Computed values

Compound, Symmetry, Theory, Result
cubic KRbCsP, F-43m, r²SCAN, cell volume (16 atoms) 565.9 Å³
rhombohedral ordered Zr0.75Ti0.25Fe2, R3m, r²SCAN, "unit cell volume (hexagonal axes, 36 atoms) 522.7 Å³"